| formula | space group | system | method | result |
|---|---|---|---|---|
| U2Np3O10 | P-1 | - | r²SCAN+U | absolute value of the spin moment μ_S at the U site (SOC included) 1.57 μ_B; absolute value of the spin moment μ_S at the Np site (SOC included) 2.56 μ_B; total spin mag. moment incl. SO coupling 12.42 μB per formula unit |
| strontium lanthanum indium oxide (SrLaInO4) | Pca21 | In-on-La antisite (In_La) | r²SCAN with HSE06 band edges | full width at half maximum of the emission band at 300 K for hole capture at charge -2 0.65 eV |